DFT results

Calculations on a Mg-on-Nd substitution (Mg_Nd) in monoclinic NdB3O6 [C2/c] with r²SCAN with HSE06 band edges (remark: further charges may be stable) yield a zero-phonon line for electron capture in charge state 0 of 5.67 eV, a lattice relaxation energy for electron capture by the 0 charge state of 1.32 eV, an average phonon energy for electron capture in charge state 0 of 98 meV, a classical activation energy for non-radiative electron capture by a centre of charge 0 of 3.59 eV, a peak emission energy Eem for electron capture at charge 0 (if radiative) of 4.35 eV and an emission linewidth at 300 K for electron capture by the 0 charge state of 0.87 eV.
With r²SCAN+rVV10 with HSE06 band edges, we obtain for Ni on Ge's site in GeS2 [P42/nmc] (remark: further charges may be stable) a zero-phonon line for electron capture in charge state 0 of 1.22 eV, a lattice relaxation energy for electron capture by the 0 charge state of 0.27 eV, an average phonon energy for electron capture in charge state 0 of 30 meV, a lower bound on the Huang–Rhys factor S for electron capture in charge state 0 of 9.1, a classical activation energy for non-radiative electron capture by a centre of charge 0 of 0.84 eV and a peak emission energy Eem for electron capture at charge 0 (if radiative) of 0.95 eV.
With r²SCAN with HSE06 band edges, we obtain for F on O's site in zircon-type LuVO4 [I41/amd] (remark: further charges may be stable) a zero-phonon line energy E_ZPL for capture of a hole by the defect with charge 0 of 3.48 eV, a structural relaxation energy after a defect of charge 0 captures a hole of 1.07 eV, an average phonon energy ⟨ħω⟩ for hole trapping at a defect of charge 0 of 80 meV, a lower bound on the electron–phonon coupling strength (Huang–Rhys S) for hole capture at defect charge 0 of 13.4, a classical barrier for nonradiative hole capture in charge state 0 of 1.35 eV and an Eem (radiative h⁺ capture, initial charge 0) of 2.40 eV.
Calculations on a Sb-on-Si substitution (Sb_Si) in orthorhombic Si2ON2 [Cmc21] with r²SCAN with HSE06 band edges (remark: further charges may be stable) yield a zero-phonon line for electron capture in charge state 0 of 3.04 eV, a lattice relaxation energy for electron capture by the 0 charge state of 1.21 eV, an average phonon energy for electron capture in charge state 0 of 79 meV, a lower bound on the Huang–Rhys factor S for electron capture in charge state 0 of 15.3, a classical activation energy for non-radiative electron capture by a centre of charge 0 of 0.70 eV and a peak emission energy Eem for electron capture at charge 0 (if radiative) of 1.83 eV.
Calculations on a P interstitial (P_i) in h-BN [P63/mmc] with DD-RSH-CAM yield a zero-phonon line energy E_ZPL for capture of a hole by the defect with charge -1 of 3.55 eV, a structural relaxation energy after a defect of charge -1 captures a hole of 0.79 eV, an average phonon energy ⟨ħω⟩ for hole trapping at a defect of charge -1 of 101 meV, a lower bound on the electron–phonon coupling strength (Huang–Rhys S) for hole capture at defect charge -1 of 7.8, a classical barrier for nonradiative hole capture in charge state -1 of 2.39 eV and an Eem (radiative h⁺ capture, initial charge -1) of 2.75 eV.
Calculations on a Mg-on-Pr substitution (Mg_Pr) in orthorhombic perovskite PrInO3 with r²SCAN with HSE06 band edges yield a zero-phonon line for electron capture in charge state 0 of 3.44 eV, a lattice relaxation energy for electron capture by the 0 charge state of 1.24 eV, an average phonon energy for electron capture in charge state 0 of 47 meV, a lower bound on the Huang–Rhys factor S for electron capture in charge state 0 of 26.6, a classical activation energy for non-radiative electron capture by a centre of charge 0 of 0.97 eV and a peak emission energy Eem for electron capture at charge 0 (if radiative) of 2.20 eV.
With r²SCAN with HSE06 band edges, we obtain for an Y-site vacancy (V_Y) in orthorhombic YScO3 [Ibca] (on the 8d position, fractional coordinates 0.25, 0.03, 0) (remark: further charges may be stable) a zero-phonon line for electron capture in charge state -2 of 3.66 eV, a lattice relaxation energy for electron capture by the -2 charge state of 1.20 eV, an average phonon energy for electron capture in charge state -2 of 53 meV, a lower bound on the Huang–Rhys factor S for electron capture in charge state -2 of 22.9, a classical activation energy for non-radiative electron capture by a centre of charge -2 of 1.25 eV and a peak emission energy Eem for electron capture at charge -2 (if radiative) of 2.45 eV.
Calculations on a vanadium self-interstitial in wolframite-type InVO4 with r²SCAN with HSE06 band edges (remark: further charges may be stable) yield a zero-phonon line energy E_ZPL for capture of a hole by the defect with charge +4 of 1.76 eV, a structural relaxation energy after a defect of charge +4 captures a hole of 0.87 eV, an average phonon energy ⟨ħω⟩ for hole trapping at a defect of charge +4 of 60 meV and a spectral width of the emission at T = 300 K (h⁺ capture, initial q = +4) of 0.59 eV.
With r²SCAN+rVV10 with HSE06 band edges, we obtain for a Pd self-interstitial (Pd_i) in monoclinic PdGeS3 [C2/m] (remark: further charges may be stable) a zero-phonon line for electron capture in charge state +1 of 1.23 eV, a lattice relaxation energy for electron capture by the +1 charge state of 0.27 eV, a peak emission energy Eem for electron capture at charge +1 (if radiative) of 0.96 eV and an emission linewidth at 300 K for electron capture by the +1 charge state of 0.28 eV.
With r²SCAN with HSE06 band edges, we obtain for a Ti antisite on the In site (Ti_In) in orthorhombic In2TiO5 [Pnma] (4c site (0.17, 0.25, 0.74)) (remark: further charges may be stable) a zero-phonon line energy E_ZPL for capture of a hole by the defect with charge 0 of 3.06 eV, a structural relaxation energy after a defect of charge 0 captures a hole of 0.82 eV, an average phonon energy ⟨ħω⟩ for hole trapping at a defect of charge 0 of 69 meV, a lower bound on the electron–phonon coupling strength (Huang–Rhys S) for hole capture at defect charge 0 of 11.9, a classical barrier for nonradiative hole capture in charge state 0 of 1.53 eV and an Eem (radiative h⁺ capture, initial charge 0) of 2.24 eV.
With r²SCAN with HSE06 band edges, we obtain for an O-site vacancy (V_O) in tetragonal LaYZn2As2O2 [P4mm] (remark: further charges may be stable) a zero-phonon line for electron capture in charge state +2 of 1.11 eV, a lattice relaxation energy for electron capture by the +2 charge state of 0.55 eV, an average phonon energy for electron capture in charge state +2 of 31 meV, a lower bound on the Huang–Rhys factor S for electron capture in charge state +2 of 18.0, a classical activation energy for non-radiative electron capture by a centre of charge +2 of 0.14 eV and a peak emission energy Eem for electron capture at charge +2 (if radiative) of 0.56 eV.
Calculations on a Zn-site vacancy (V_Zn) in monoclinic Ba2ZnSi2O7 [C2/c] with r²SCAN with HSE06 band edges yield a zero-phonon line for electron capture in charge state -1 of 3.57 eV, a lattice relaxation energy for electron capture by the -1 charge state of 1.25 eV, an average phonon energy for electron capture in charge state -1 of 74 meV, a lower bound on the Huang–Rhys factor S for electron capture in charge state -1 of 16.9, a classical activation energy for non-radiative electron capture by a centre of charge -1 of 1.08 eV and a peak emission energy Eem for electron capture at charge -1 (if radiative) of 2.33 eV.